Simulation summary

At the r2SCAN meta-GGA level, a (310)-oriented surface of La2NS (I4/mcm) (remark: perhaps lowered by a distortion) shows a surface energy of 0.34 J/m2.

According to r2SCAN meta-GGA, a (110)-oriented surface of half-Heusler CuCdSb has a surface energy of 0.64 J/m2.

At the r2SCAN meta-GGA level, the (100) surface of TaRhP (Pnma) (ending in Ta over Rh) shows a surface energy of 2.18 J/m2.

According to r2SCAN meta-GGA, the (010) surface of Hf2ZrN (Cmmm) has a surface energy of 2.57 J/m2.